Crystal  Symmetry  Functional  Result
ZnAuCa  Imm2  r²SCAN  per-atom electron population of the occupied Au(5d) states 9.8; gold 5d band centre (filled states only, Fermi level at zero) -4.83 eV; per-atom electron population of the occupied Zn(3d) states 10; zinc 3d band centre (filled states only, Fermi level at zero) -7.52 eV
AcBa2TlF8  I-4m2  r²SCAN  per-atom electron population of the occupied Tl(6s) states 1.9; occupied Tl 6s band center relative to the valence band maximum -1.72 eV; per-atom electron population of the occupied Tl(6p) states 0.4; occupied Tl 6p band center relative to the valence band maximum -2.86 eV; per-atom electron population of the occupied Ba(5p) states 5.9; occupied Ba 5p band center relative to the valence band maximum -9.86 eV
SrTe3  Pnma  r2SCAN+rVV10  per-atom electron population of the occupied Te(5s) states 1.9; occupied Te 5s band center relative to the valence band maximum -10.45 eV; per-atom electron population of the occupied Te(5p) states 4.5; occupied Te 5p band center relative to the valence band maximum -2.00 eV
Ir2Fe  C2/m  r²SCAN  per-atom electron population of the occupied Fe(3d) states 6.5; iron 3d band centre (filled states only, Fermi level at zero) -3.47 eV; per-atom electron population of the occupied Ir(5d) states 7.9; iridium 5d band centre (filled states only, Fermi level at zero) -3.66 eV
Pd8Fe2Hf  C2/m  r²SCAN  per-atom electron population of the occupied Hf(5d) states 2.7; hafnium 5d band centre (filled states only, Fermi level at zero) -3.29 eV; per-atom electron population of the occupied Fe(3d) states 6.4; iron 3d band centre (filled states only, Fermi level at zero) -3.86 eV; per-atom electron population of the occupied Pd(4d) states 9.3; palladium 4d band centre (filled states only, Fermi level at zero) -3.11 eV
MgHfPdIn  F-43m  r²SCAN  per-atom electron population of the occupied Hf(5d) states 3.2; hafnium 5d band centre (filled states only, Fermi level at zero) -2.43 eV; per-atom electron population of the occupied Pd(4d) states 9.3; palladium 4d band centre (filled states only, Fermi level at zero) -3.54 eV; per-atom electron population of the occupied In(5s) states 1.3; indium 5s band centre (filled states only, Fermi level at zero) -6.49 eV
RhCoFe4Si2  P-4m2  r²SCAN  per-atom electron population of the occupied Si(3p) states 3.1; silicon 3p band centre (filled states only, Fermi level at zero) -4.81 eV
TeS  P2_12_12_1  r2SCAN+rVV10  per-atom electron population of the occupied Te(5s) states 1.9; occupied Te 5s band center relative to the valence band maximum -11.19 eV; per-atom electron population of the occupied Te(5p) states 3.7; occupied Te 5p band center relative to the valence band maximum -3.18 eV; per-atom electron population of the occupied S(3p) states 4.4; occupied S 3p band center relative to the valence band maximum -3.32 eV
BiNiSe  Pmn21  r²SCAN  per-atom electron population of the occupied Se(4p) states 4.6; selenium 4p band centre (filled states only, Fermi level at zero) -3.89 eV
C7H8BrNO2  P2_1/c  r2SCAN+rVV10  per-atom electron population of the occupied C(2p) states 2.7; occupied C 2p band center relative to the valence band maximum -4.94 eV; per-atom electron population of the occupied H(1s) states 0.6; occupied H 1s band center relative to the valence band maximum -6.51 eV; per-atom electron population of the occupied O(2p) states 4.7; occupied O 2p band center relative to the valence band maximum -4.27 eV
ZnNi2W  P4/mmm  r²SCAN  per-atom electron population of the occupied W(5d) states 5.1; tungsten 5d band centre (filled states only, Fermi level at zero) -3.25 eV; per-atom electron population of the occupied Ni(3d) states 8.9; nickel 3d band centre (filled states only, Fermi level at zero) -2.22 eV; per-atom electron population of the occupied Zn(3d) states 10; zinc 3d band centre (filled states only, Fermi level at zero) -7.58 eV
ZnCaO2  P3_121  r²SCAN  per-atom electron population of the occupied Zn(3d) states 9.9; occupied Zn 3d band center relative to the valence band maximum -4.43 eV; per-atom electron population of the occupied O(2p) states 5.4; occupied O 2p band center relative to the valence band maximum -1.83 eV
Rh2DyGe2  I4/mmm  r²SCAN  per-atom electron population of the occupied Ge(4p) states 2.8; germanium 4p band centre (filled states only, Fermi level at zero) -4.03 eV
TaKCl2F4  P4_2/mcm  r²SCAN  per-atom electron population of the occupied K(3p) states 6.0; occupied K 3p band center relative to the valence band maximum -10.43 eV; per-atom electron population of the occupied Ta(5d) states 2.2; occupied Ta 5d band center relative to the valence band maximum -3.58 eV; per-atom electron population of the occupied Cl(3p) states 5.4; occupied Cl 3p band center relative to the valence band maximum -0.73 eV
InAu3Mg4Sr2  P-4m2  r²SCAN  per-atom electron population of the occupied Au(5d) states 9.8; gold 5d band centre (filled states only, Fermi level at zero) -4.85 eV; per-atom electron population of the occupied In(5s) states 1.6; indium 5s band centre (filled states only, Fermi level at zero) -5.49 eV; per-atom electron population of the occupied In(5p) states 3.3; indium 5p band centre (filled states only, Fermi level at zero) -2.06 eV
SnAu2K2S4  P-1  r2SCAN+rVV10  per-atom electron population of the occupied K(3p) states 6.0; occupied K 3p band center relative to the valence band maximum -13.21 eV; per-atom electron population of the occupied Au(5d) states 9.6; occupied Au 5d band center relative to the valence band maximum -2.88 eV; per-atom electron population of the occupied Sn(5s) states 1.2; occupied Sn 5s band center relative to the valence band maximum -8.27 eV
BiGaGeO5  C2/c  r²SCAN  per-atom electron population of the occupied Ga(4p) states 0.7; occupied Ga 4p band center relative to the valence band maximum -4.06 eV; per-atom electron population of the occupied Ge(4s) states 0.6; occupied Ge 4s band center relative to the valence band maximum -7.23 eV; per-atom electron population of the occupied Ge(4p) states 1.0; occupied Ge 4p band center relative to the valence band maximum -4.26 eV
RbCrUO6(OH)·H2O  P2_1/c  r²SCAN  per-atom electron population of the occupied U(5f) states 2.6; occupied U 5f band center relative to the valence band maximum -1.56 eV; per-atom electron population of the occupied O(2p) states 4.7; occupied O 2p band center relative to the valence band maximum -2.14 eV; per-atom electron population of the occupied H(1s) states 0.3; occupied H 1s band center relative to the valence band maximum -5.62 eV
Bi2Sn2Ba3  C2/m  r2SCAN+rVV10  per-atom electron population of the occupied Bi(6s) states 1.8; bismuth 6s band centre (filled states only, Fermi level at zero) -10.73 eV; per-atom electron population of the occupied Bi(6p) states 4.1; bismuth 6p band centre (filled states only, Fermi level at zero) -2.15 eV
IrNi2Cr  P4/mmm  r²SCAN  per-atom electron population of the occupied Cr(3d) states 5.0; chromium 3d band centre (filled states only, Fermi level at zero) -2.55 eV; per-atom electron population of the occupied Ni(3d) states 8.8; nickel 3d band centre (filled states only, Fermi level at zero) -2.15 eV; per-atom electron population of the occupied Ir(5d) states 8.0; iridium 5d band centre (filled states only, Fermi level at zero) -3.56 eV
Cu2BaS2  I4_1/amd  r²SCAN  per-atom electron population of the occupied Ba(5p) states 6.0; occupied Ba 5p band center relative to the valence band maximum -12.71 eV; per-atom electron population of the occupied Cu(3d) states 9.7; occupied Cu 3d band center relative to the valence band maximum -1.44 eV; per-atom electron population of the occupied S(3p) states 5.2; occupied S 3p band center relative to the valence band maximum -2.88 eV
SnGaZnSb3  Imm2  r2SCAN+rVV10  per-atom electron population of the occupied Zn(3d) states 10; zinc 3d band centre (filled states only, Fermi level at zero) -7.33 eV; per-atom electron population of the occupied Ga(4s) states 1.2; gallium 4s band centre (filled states only, Fermi level at zero) -7.22 eV; per-atom electron population of the occupied Ga(4p) states 2.0; per-atom electron population of the occupied Sn(5s) states 1.4
RuTi2Hf  P4/mmm  r²SCAN  per-atom electron population of the occupied Hf(5d) states 3.3; hafnium 5d band centre (filled states only, Fermi level at zero) -1.34 eV; per-atom electron population of the occupied Ti(3d) states 2.8; titanium 3d band centre (filled states only, Fermi level at zero) -1.74 eV; per-atom electron population of the occupied Ru(4d) states 7.4; ruthenium 4d band centre (filled states only, Fermi level at zero) -2.82 eV
BaPuO8Te2  C2/m  r2SCAN+rVV10  per-atom electron population of the occupied Te(5s) states 1.3; occupied Te 5s band center relative to the valence band maximum -7.91 eV; per-atom electron population of the occupied Te(5p) states 1.9; occupied Te 5p band center relative to the valence band maximum -3.89 eV; per-atom electron population of the occupied O(2p) states 4.8; occupied O 2p band center relative to the valence band maximum -2.55 eV
Ga2SnBi2  I4/mmm  r2SCAN+rVV10  per-atom electron population of the occupied Sn(5p) states 2.3; tin 5p band centre (filled states only, Fermi level at zero) -3.16 eV; per-atom electron population of the occupied Bi(6s) states 1.8; bismuth 6s band centre (filled states only, Fermi level at zero) -10.70 eV; per-atom electron population of the occupied Bi(6p) states 2.9; bismuth 6p band centre (filled states only, Fermi level at zero) -2.99 eV
ScMgCo4  F-43m  r²SCAN  per-atom electron population of the occupied Sc(3d) states 2.1; scandium 3d band centre (filled states only, Fermi level at zero) -2.26 eV; per-atom electron population of the occupied Co(3d) states 7.8; cobalt 3d band centre (filled states only, Fermi level at zero) -2.70 eV
OsTl6F12  P-1  r²SCAN  per-atom electron population of the occupied F(2p) states 5.6; occupied F 2p band center relative to the valence band maximum -4.82 eV
RhNi2Mg6  Immm  r²SCAN  per-atom electron population of the occupied Ni(3d) states 9.1; nickel 3d band centre (filled states only, Fermi level at zero) -1.69 eV; per-atom electron population of the occupied Rh(4d) states 9.0; rhodium 4d band centre (filled states only, Fermi level at zero) -2.01 eV
GaAgLa4  P4/mcc  r²SCAN  per-atom electron population of the occupied La(5d) states 2.3; lanthanum 5d band centre (filled states only, Fermi level at zero) -0.93 eV; per-atom electron population of the occupied La(4f) states 0.1; lanthanum 4f band centre (filled states only, Fermi level at zero) -0.65 eV; per-atom electron population of the occupied Ag(4d) states 9.8; silver 4d band centre (filled states only, Fermi level at zero) -5.06 eV
Sn2InTe4  I-42d  r2SCAN+rVV10  per-atom electron population of the occupied Te(5s) states 1.8; tellurium 5s band centre (filled states only, Fermi level at zero) -11.13 eV; per-atom electron population of the occupied Te(5p) states 4.3; tellurium 5p band centre (filled states only, Fermi level at zero) -2.54 eV
(H3O)Ga(H5O2)F5·2H2O  Pc  r2SCAN+rVV10  per-atom electron population of the occupied Ga(4s) states 0.4; occupied Ga 4s band center relative to the valence band maximum -5.58 eV; per-atom electron population of the occupied Ga(4p) states 0.6; occupied Ga 4p band center relative to the valence band maximum -3.39 eV; per-atom electron population of the occupied O(2p) states 5.0; occupied O 2p band center relative to the valence band maximum -3.15 eV
BiYS  P4/nmm  r2SCAN+rVV10  per-atom electron population of the occupied Y(4d) states 1.8; per-atom electron population of the occupied Bi(6s) states 1.8; bismuth 6s band centre (filled states only, Fermi level at zero) -10.73 eV; per-atom electron population of the occupied Bi(6p) states 3.4; bismuth 6p band centre (filled states only, Fermi level at zero) -2.31 eV; per-atom electron population of the occupied S(3p) states 4.7